DFT results

ZnIn2SnSb4 [I-42m]
functional: r²SCAN+rVV10
rms displacement along one axis at 298 K (Zn): 0.131 Å
rms displacement along one axis at 298 K (In): 0.124 Å
rms displacement along one axis at 298 K (Sn): 0.114 Å
rms displacement along one axis at 298 K (Sb): 0.113 Å

ordered Cs0.5K0.5O [C2/c]
functional: r2SCAN meta-GGA
lattice constant a: 7.218 Å
lattice constant b: 7.383 Å
lattice constant c: 6.942 Å

Nb2ZnIn [I4/mmm]
functional: r2SCAN meta-GGA
interband ε2 (0.5 eV): 45
interband ε2 (0.75 eV): 50
interband ε2 (1 eV): 29
interband ε2 (1.25 eV): 21
interband ε2 (1.5 eV): 19
interband ε2 (2 eV): 18

MnPt2Zn6 [C2/m]
functional: r2SCAN meta-GGA
states at the Fermi level: 0.26 per eV per atom

LaTiIr2Al [I-4m2]
functional: r2SCAN meta-GGA
field gradient Vzz (La): 7.63 ×10²¹ V/m²
field gradient's asymmetry (La): 0.00
quadrupole coupling size (La): 38.0 MHz
highest NQR line (La): 8.15 MHz
field gradient Vzz (Ti): 1.73 ×10²¹ V/m²
field gradient's asymmetry (Ti): 0.00

cubic Laves phase ZrV2
functional: r2SCAN meta-GGA
states at the Fermi level per eV per atom of its element (Zr 4d): 1.19
states at the Fermi level per eV per atom of its element (V 3d): 1.17

Ba3Be3As2PH3 [R3], +2.4% biaxial strain in the (10-10) plane, other dimensions held
functional: DFT (PBEsol)
remark: doubtful
mean electron effective mass: 1.15 electron masses

Zr2PbP [P6_3/mmc], -1.5% biaxial strain in the (10-10) plane
functional: r2SCAN meta-GGA
calculated band gap: 0.0 eV

RbPrSe2 [R-3m], at 300 K
functional: r²SCAN+rVV10
median free path (heat carriers): 17 nm
median speed (heat carriers): 1.7 km/s
median lifetime (heat carriers): 9.6 ps

Ba4Ga2O7 [P2_1/c], native gallium interstitial
functional: r²SCAN with HSE06 band edges
transition level above valence band (+3/+1): 2.63 eV
transition level below conduction band (+3/+1): 2.41 eV
transition level above valence band (+1/-1): 3.88 eV
transition level below conduction band (+1/-1): 1.16 eV
transition level above valence band (-1/-2): 4.01 eV
transition level below conduction band (-1/-2): 1.04 eV

Li27O13 [Fm-3m], no spin
functional: r2SCAN meta-GGA
density: 2.01 g/cm³
cohesive energy: 3.90 eV/atom

Zr3Rh4Sn [Pm], tin-119 Mössbauer spectra
functional: r2SCAN meta-GGA
isomer shift against CaSnO3 or SnO2 (Sn): 1.38 mm/s
quadrupole splitting (Sn): 0.20 mm/s
field gradient Vzz (Sn): -2.37 ×10²¹ V/m²
field gradient's asymmetry (Sn): 0.44